Crystal, Space group, Method, Result
LiCa2CoN2, Pmmm, DFT (r2SCAN), unit cell volume 91.86 Å³; number of formula units Z 1; volume per atom 15.31 Å³
KTlCu2Br3Cl, P1, DFT (PBEsol), unit cell volume 229.3 Å³; number of atoms in the cell 8